Crystal	Space group	Theory	Sizes of spin moments without 4f moments (with spin-orbit coupling, Co) [μB]
SmCoSb3	Pbcm	r²SCAN	0.22